DFT results

- SrUS3 [Pnma]: r²SCAN cell volume per atom 24 A^3/atom